Calculated properties

Aluminum-site titanium (Ti_Al) in α-Al2O3 (#167) was studied in HSE06, where its total magnetisation (charge state +1) equals 0 μB, its total magnetisation (charge state 0) equals 1 μB and its total magnetisation (charge state -1) equals 2 μB. Within HSE06, an aluminum–hydrogen defect pair (Al_Sc–H_i) in cubic O3Sc2 (#206) is found to have a total magnetisation (charge state +1) of 0 μB. Within HSE06, a fluorine–yttrium defect pair (F_O–Y_Zr) in O4SiZr (#141) (remark: the host may rearrange around F_O–Y_Zr(-2)) is found to have a total magnetisation (charge state -2) of 0 μB. A calcium–gallium defect pair (Ca_Zr–Ga_Zr) in monoclinic O2Zr (#14) was studied in HSE06 (remark: the host may rearrange around Ca_Zr–Ga_Zr(-1); a level of Ca_Zr–Ga_Zr may be missing), where its total magnetisation (charge state -1) equals 0 μB. A gallium–sodium defect pair (Ga_Mg–Na_Mg) in periclase (MgO) was studied in HSE06, where its total magnetisation (charge state 0) equals 0 μB and its total magnetisation (charge state -2) equals 0 μB. C on N's site next to a vacancy of N in Si2N2O (Cmc21) was studied in HSE06 (remark: C_N–v_N can rearrange into a lower defect), where its total magnetisation (charge state +3) equals 1 μB, its total magnetisation (charge state +2) equals 0 μB, its total magnetisation (charge state -1) equals 1 μB and its total magnetisation (charge state -2) equals 0 μB. Within HSE06, a hafnium–vacancy defect pair (Hf_Si–V_O) in α-quartz O2Si (#154) (remark: Hf_Si–v_O(+2) may not be converged) is found to have a total magnetisation (charge state +2) of 0 μB. A silver–silicon defect pair (Ag_Zn–Si_Zn) in zincite (OZn) was studied in HSE06, where its total magnetisation (charge state +2) equals 1 μB and its total magnetisation (charge state +1) equals 0 μB. Within HSE06, Mg on Hf's site in HfZrO4 (Pc) (an ordered alloy) (remark: the host may rearrange around Mg_Hf(+1); a lower state of Mg_Hf(+1) may be missing) is found to have a total magnetisation (charge state +1) of 1 μB. An arsenic–fluorine defect pair (As_Si–F_C) in 4H-CSi (#186) was studied in HSE06, where its total magnetisation (charge state +2) equals 0 μB, its total magnetisation (charge state +1) equals 1 μB and its total magnetisation (charge state 0) equals 0 μB. A beryllium divacancy (V_Be–V_Be) in wurtzite BeO (#186) was studied in HSE06 (remark: v_Be–v_Be can rearrange into a lower defect; another spin is within 0.1 eV), where its total magnetisation (charge state -1) equals 3 μB. Hafnium-site yttrium (Y_Hf) in m-HfO2 was studied in HSE06 (remark: the host may rearrange around Y_Hf(+1)), where its total magnetisation (charge state +1) equals 2 μB. N on O's site next to a vacancy of O in HfSiO4 (I41/amd) was studied in HSE06 (remark: the host may rearrange around N_O–v_O(+7); N_O–v_O(+7) may not be converged), where its total magnetisation (charge state +7) equals 0 μB. Within HSE06, a vacancy of Ge next to a vacancy of Ge in zinc-blende SiGe (F-43m) (an ordered alloy) (remark: v_Ge–v_Ge(-2) can rearrange into a lower defect; a lower state of v_Ge–v_Ge(-2) may be missing) is found to have a total magnetisation (charge state -2) of 0 μB. Within HSE06, a tin–nitrogen defect pair (Sn_Si–N_i) in Si-I is found to have a total magnetisation (charge state +1) of 0 μB, a total magnetisation (charge state 0) of 1 μB and a total magnetisation (charge state -1) of 0 μB. A gallium antisite on the zinc site (Ga_Zn) in InGaZnO4 (indium gallium zinc oxide) (#10) (chemically ordered alloy) was studied in HSE06, where its total magnetisation (charge state +1) equals 0 μB.